Simulation summary

formula  space group  functional  remark  total magnetic moment [μB/formula unit]
ThGd  Pm-3m  r2SCAN  not the ground state  7.73
ZrTi2Te  I-4  r2SCAN  the magnetic order is undecided  0.13
LiU3O8  Amm2  r2SCAN  -  0.00
FrTaCl6  R-3  HSEsol  -  0.00
FeRhF8  C2/m  r2SCAN+U  -  0.00
LaNi2Si  R-3m  r2SCAN  -  0.00
Bi3V2Br4  P-1  r2SCAN+rVV10  -  0.00
Sc4C2S  R-3m  r2SCAN+rVV10  the magnetic order is undecided  0.37
ZnScGaO4  R3m  HSE06  -  0.00
FeOsZn  P4/nmm  r2SCAN  -  0.00
FeNi2Rh9  P4/mmm  r2SCAN  -  9.41
BaRuO4  I41/a  PBEsol  not the ground state  1.99
CuSi2O5  Pnma  r2SCAN+U+rVV10  the magnetic order is undecided  1.00
Cs2NbOCl4F  I4mm  r2SCANh  -  0.00
Ta3WCo8BeGa3  Pm-3m  r2SCAN  -  8.0
Ba3O  Cmme  r2SCAN  the magnetic order is undecided  0.47
CdSr2MnO5  Immm  vdW-DF2  not the ground state  3.00
CsTlO2  R-3m  r2SCAN  -  0.00
CdZn3S4  P-43m  HSE06+D3  -  0.00
V4MnSi3  I4/mcm  r2SCAN  -  0.00
LiBe2AlSe4  I-4  r2SCAN  -  0.00
Fe4Pt3Pd2  C2/m  BEEF-vdW  -  13.61
BaPtIn3  I4mm  r2SCAN  -  0.00
C15 ZrMo2  Fd-3m  B3LYP  -  0.14